formula  space group  method  result  lab value
ordered TiIn0.8Al0.2  #123  r²SCAN  average volume per atom 18.3 Å3/atom  -
PtInTe  #29  r²SCAN  plasma frequency 3.82 eV; square root of the mean-square Fermi velocity 4.74 ×10⁵ m/s; figure of merit ρ0λ 17.2 ×10⁻¹⁶ Ω m²; lowest Drude plasma frequency 2.67 eV; largest intraband plasma frequency 5.08 eV; resistivity–mean free path product along the best axis 10.4 ×10⁻¹⁶ Ω m²  -
ilmenite MgSnO3  -  QSGW with the vertex  QP energy gap at the vertex-corrected QSGW level 6.02 eV; Eg^dir (QSGW + vertex) 6.24 eV  MgSnO3 (phase not stated): optical gap 3.38 eV (film, direct allowed, spray-deposited from 1:1 Mg:Sn solution, annealed at 500 C, Tauc plot)
Hf4RhIn  #123  r²SCAN  ε2 at 3 eV excluding the intraband (Drude) term 16; ε2 at 5 eV excluding the intraband (Drude) term 8.9  -